Calculated properties

| Compound | Space group | Case | Method | Remark | Result |
|---|---|---|---|---|---|
| ThTe4 | No. 125 | (001) surface plane | r²SCAN | - | surface ionization energy 5.46 eV |
| SrCF | No. 12 | missing F atom | r2SCAN with HSE06 band edges | - | zero-phonon transition energy for hole capture by the q = 0 defect 3.92 eV; mean phonon energy E_ph for capture of a hole by the 0 charge state 29 meV; emission maximum assuming radiative hole capture by a center of charge 0 2.76 eV |
| LiRuAs | No. 129 | - | r²SCAN | - | Ru 4d projected DOS at the Fermi level (states/eV per Ru atom) 0.73; As 4s projected DOS at the Fermi level (states/eV per As atom) 0.003; As 4p projected DOS at the Fermi level (states/eV per As atom) 0.15 |
| Ta2WSi6 | No. 21 | - | r²SCAN | - | ratio of absorption cross-section to particle volume for a small sphere suspended in water at wavelengths of 400 to 700 nm 6.3 μm²/μm³; ratio of absorption cross-section to particle volume for a small sphere suspended in water at wavelengths of 700 to 1350 nm 3.1 μm²/μm³ |
| Ba6GaGe2 | No. 71 | - | r²SCAN | - | volume 42.1 A^3/atom |
| Ba3Ag2Bi4 | C2/m | - | r2SCAN+rVV10 | - | lightness (L*) 72; a* coordinate in CIELAB color space 0.00; CIE b* -4; chroma in the CIE L*a*b* colour space 4 |
| gadolinite (Y2Be2FeSi2O10) | - | - | r2SCAN+U | - | net magnetic moment μ 0.00 μB per atom |
| C18H12F3NO3 | No. 2 | - | r2SCAN+rVV10 | - | carbon 2p occupation number per atom 2.6; normalized first moment of the occupied C 2p projected density of states about the VBM -4.69 eV; hydrogen 1s occupation number per atom 0.7; normalized first moment of the occupied H 1s projected density of states about the VBM -5.29 eV; oxygen 2p occupation number per atom 4.5; normalized first moment of the occupied O 2p projected density of states about the VBM -3.91 eV |
| Ni/CdZnTe2(110) Schottky contact | - | - | r2SCAN with HSE06 band edges | this method failed a lab check: a barrier's change between two contacts on one III–V crystal; this method failed a lab check: a barrier's change between two nitrides or other such compounds on Si or Ge | Φ_Bn 0.64 eV; Φ_Bp 0.84 eV |
| Co(0001)/SrHfO3(001) (orthorhombic perovskite type) interface | - | - | r2SCAN+rVV10 | this method failed a lab check: a work of adhesion's change between two substrates | work of separation 1.53 J m⁻²; work of adhesion (lesser of the work of separation and twice the metal surface energy) 1.53 J m⁻²; θ_c 114 deg |
| Ca2Au2GaAl3 | Cm | - | r²SCAN | - | mean imaginary part of the interband dielectric function from 800 to 2500 nm 23 |
| PdAu2Sn6 | C2/m | (100) surface, 20.2 Å film | GGA-PBEsol | - | DOS near E_F (about ±0.2 eV) 0.481 states/eV per atom |
| ZrNiGa | P-62m | - | r²SCAN | - | mean Bader charge on zirconium atoms 1.56 e; mean Bader charge on nickel atoms -1.18 e; mean Bader charge on gallium atoms -0.38 e |
| amorphous HfAl2O5 | - | Sn on Al's site, mean over sites | HSE | this method missed its lab check; a learned potential made the glass | vertical (Franck–Condon) +1 → 0 transition level above the VBM 5.47 eV; unrelaxed charge transition level, energy below E_CBM, +1 → 0 in the +1 geometry 0.22 eV; vertical (Franck–Condon) 0 → +1 transition level above the VBM 2.12 eV; unrelaxed charge transition level, energy below E_CBM, 0 → +1 in the 0 geometry 3.61 eV; vertical (Franck–Condon) 0 → -1 transition level above the VBM 5.00 eV; unrelaxed charge transition level, energy below E_CBM, 0 → -1 in the 0 geometry 0.73 eV |
| V3RuIr2 | No. 123 | - | r²SCAN | - | V 3d projected DOS at the Fermi level (states/eV per V atom) 1.12; Ru 4d projected DOS at the Fermi level (states/eV per Ru atom) 0.56; Ir 5d projected DOS at the Fermi level (states/eV per Ir atom) 0.37 |
| TiIr2 | C2/m | - | r²SCAN | - | free-carrier plasma frequency 4.38 eV; Fermi-surface rms average of v_F 4.85 ×10⁵ m/s; ρλ 13.5 ×10⁻¹⁶ Ω m²; ω_p,min 3.67 eV; largest principal value of ω_p 4.82 eV; product of resistivity and electron mean free path along the most favourable axis 11.5 ×10⁻¹⁶ Ω m² |
| Eu3Rh2B2N3 | I4/mmm | - | r²SCAN | - | mean Bader charge on europium atoms 1.62 e; mean Bader charge on rhodium atoms -0.43 e; mean Bader charge on boron atoms 0.89 e; mean Bader charge on nitrogen atoms -1.93 e |
| Pd5SnAs2 | No. 71 | using the Ni5SnAs2 cell parameters | HSE | - | DOS near E_F (about ±0.2 eV) 0.299 states/eV per atom |
| C17H13NO4Ti | No. 4 | - | r2SCAN+SOC | - | spin splitting of the valence band 1 meV; energy separation of the spin-split conduction bands 0.00 meV |
| SrHf4(PO4)6 | R-3 | at 300 K | r²SCAN | - | 100 × F_cubic/F_harmonic at classical thermal displacements 12 |
| Ti6CoZn | I4/mmm | - | r²SCAN | - | ρλ product along the least favorable axis 32.0 ×10⁻¹⁶ Ω m² |
| CaCrAs2 | No. 166 | - | r²SCAN | - | ρλ product along the least favorable axis 127 ×10⁻¹⁶ Ω m² |
| TiRu/ZnO(0001) Schottky contact | - | - | r²SCAN | - | interfacial energy -0.87 J m⁻² |
| NaSbI4 | No. 12 | - | r2SCAN+rVV10 | - | energy above hull (E_hull) 24 meV atom⁻¹; cohesive energy (E_coh) 2.33 eV per atom; mass density 4.67 g/cm^3; E_form (SOC) -0.696 eV per atom |
| LaCoGa | No. 62 | - | r²SCAN | - | lanthanum 5d occupation number per atom 2.5; occupied La 5d band center relative to the Fermi level -2.07 eV; lanthanum 4f occupation number per atom 0.2; occupied La 4f band center relative to the Fermi level -1.32 eV; cobalt 3d occupation number per atom 7.8; occupied Co 3d band center relative to the Fermi level -1.91 eV |
| C14H13NO2 | No. 2 | - | r2SCAN+rVV10 | - | energy above hull (E_hull) 152 meV atom⁻¹; cohesive energy (E_coh) 5.14 eV per atom; mass density 1.37 g/cm^3 |
| Pd5AlSn | No. 123 | - | r²SCAN | - | palladium 4d occupation number per atom 9.4; occupied Pd 4d band center relative to the Fermi level -2.77 eV; aluminum 3p occupation number per atom 2.0; occupied Al 3p band center relative to the Fermi level -3.12 eV; tin 5s occupation number per atom 1.4; occupied Sn 5s band center relative to the Fermi level -7.74 eV |
| Rh2PdIn4 | No. 139 | - | r²SCAN | - | interband contribution to ε_2 at 0.5 eV 47; interband contribution to ε_2 at 0.75 eV 29; interband contribution to ε_2 at 1 eV 16; interband contribution to ε_2 at 1.25 eV 8.6; interband contribution to ε_2 at 1.5 eV 6.8; interband contribution to ε_2 at 2 eV 8.3 |
| Sc8PdAg2 | No. 12 | - | r²SCAN | - | elastic stiffness constant C44 44.7 GPa; elastic stiffness constant C55 21.2 GPa; elastic stiffness constant C66 42.8 GPa; elastic stiffness constant C15 -5.6 GPa; elastic stiffness constant C25 0.8 GPa; elastic stiffness constant C35 -2.0 GPa |
| La3Mo4O16F | No. 2 | Zr dopant on a La site, Wyckoff position 2i (0.22, 0.72, 0.38) | r2SCAN with HSE06 band edges | further charges may be stable | number of unpaired electrons (q = +1) 0.00; number of unpaired electrons (q = 0) 1 |
| Hf7Co2As2 | No. 44 | - | r²SCAN | - | hafnium 5d occupation number per atom 3.0; occupied Hf 5d band center relative to the Fermi level -2.20 eV; cobalt 3d occupation number per atom 7.8; occupied Co 3d band center relative to the Fermi level -2.18 eV; arsenic 4s occupation number per atom 1.5; occupied As 4s band center relative to the Fermi level -11.89 eV |
| ScPtBi | F-43m | - | revM06 | - | computed smallest direct gap 0.369 eV |